Zn2As3Br (space group C2/c) by DFT-LDA → unit cell volume 508.6 Å³, number of atoms in the cell 24, volume per atom 21.19 Å³
CsNiRhTe2 (space group I-4m2) by DFT (PBE) → unit cell volume 282.2 Å³, number of atoms in the cell 10
NaCrTi2O6 (space group C2/m) by DFT (r2SCAN) → cell volume (20 atoms) 253.8 Å³
C6H4Br2O2Se (space group Pc) by rVV10 → cell volume (Z = 2) 407.6 Å³, volume per atom 13.59 Å³